At the DFT-PBEsol level, Sn₇Te [Fm3̄m] shows a unit cell volume (Z = 4) of 859.4 Å³.

According to PET-OMat-S (machine-learned potential), Ag₂CuIn₄ [C2/m] has a cell volume V of 309.6 Å³ and a number of formula units Z of 2.

According to DFT (r2SCAN), fcc rhenium has a unit-cell volume (4 atoms) of 58.95 Å³.

At the MACE-MPA-0 (machine-learned potential) level, LaB8 [P6/mmm] shows a unit cell volume of 131.8 Å³ and a number of formula units Z of 1.